DFT results

Sr₂CdS₃ (Pnma); r²SCAN+rVV10; binding energy of a hydrogen-like donor 35.1 meV; orbital radius of a hydrogen-like donor 16.4 Å; static permittivity that screens a point charge 12.6
In₂GaN₃ (Cm); r2SCAN meta-GGA; binding energy of a hydrogen-like donor 6.2 meV; orbital radius of a hydrogen-like donor 91.3 Å; static permittivity that screens a point charge 12.7